DFT results

When CS2 (P42/mnm) is calculated with vdW-DF2, the volume of the conventional unit cell (6 atoms) is 170.1 Å³.

When L10 manganese aluminum is calculated with LDA, the conventional cell volume (2 atoms) is 24.55 Å³.

We ran GGA-PBE on hexagonal SmCo₂Zn (P6₃/mmc, No. 194) and found that its volume of the unit cell (24 atoms) is 382.6 Å³ and its volume per atom is 15.94 Å³.

When orthorhombic Ru₂NiPtO₈ (Immm, No. 71) is calculated with r²SCAN, the unit cell volume (Z = 2) is 247.9 Å³ and the volume per atom is 10.33 Å³.

When tetragonal ZnMn₄Se₂Te₃ (I-4m2, No. 119) is calculated with MACE-MPA-0 (machine-learned potential), the volume of the unit cell is 589.9 Å³ and the number of atoms in the cell is 20.

When ZnNi2Sb (Fm-3m) is calculated with OFR2, the unit cell volume (16 atoms) is 216.3 Å³.

When monoclinic Y₃In₃AlGaN₈ (Cm, No. 8) is calculated with r²SCAN, the volume of the conventional unit cell (32 atoms) is 404.0 Å³.

When tetragonal Ca₂TiPt₄Ga₃ (P-4m2, No. 115) is calculated with r²SCAN, the unit cell volume is 186.9 Å³ and the number of formula units Z is 1.

When rhombohedral AuAgTl₆ (R-3m, No. 166) is calculated with PET-OMAD-S (machine-learned potential), the conventional cell volume (hexagonal axes, Z = 3) is 604.4 Å³.

We ran r²SCAN on KLi2P (Fm-3m) and found that its volume of the unit cell (Z = 4) is 293.4 Å³ and its volume per atom is 18.34 Å³.

When orthorhombic Ta₆CrOsRu₄ (Immm, No. 71) is calculated with PET-OMat-S (machine-learned potential), the volume of the unit cell (Z = 2) is 379.2 Å³ and the volume per atom is 15.80 Å³.

When orthorhombic Y₂PdSn (Amm2, No. 38) is calculated with r²SCAN, the volume of the unit cell is 201.3 Å³ and the number of atoms in the cell is 8.

We ran GFN1-xTB (tight binding) on rhombohedral In₅Ga₂As₇ (R3m, No. 160) and found that its unit cell volume (hexagonal axes, 42 atoms) is 1109 Å³.

We ran PBE+D3 on L12 LaPb3 (Pm-3m) and found that its unit cell volume is 120.0 Å³ and its number of formula units Z is 1.

We ran GGA-PBE on tetragonal PbCuSe₂ (P4/mmm, No. 123) and found that its volume of the unit cell (4 atoms) is 95.26 Å³ and its volume per atom is 23.81 Å³.

When rhombohedral Nb₂Ti₃Mn (R-3m, No. 166) is calculated with GGA-PBEsol, the unit cell volume (hexagonal axes, Z = 3) is 282.5 Å³ and the volume per atom is 15.69 Å³.